MgZnZrSiN<sub>4</sub> (Pc) | r2SCAN | cell volume V 193.6 Å³ | number of formula units Z 2
Li3Pd2Be13 (P-6m2) | PBEsol | cell volume V (18 atoms) 170.3 Å³